* Yb2Si2O7 (C2/m): r²SCAN energy released on reaction with ice 0.00 eV per molecule, first-step mass uptake from ice 0.00 %